Crystal	Space group	Method	ΔE$_{mix}$ vs. Fd$\bar{3}$m MgAl$_2$O$_4$ and Fd$\bar{3}$m MgSc$_2$O$_4$ [meV per atom]
orthorhombic AlScMgO$_4$	Imma	PET-MAD-S 1.6 (machine-learned potential)	52.06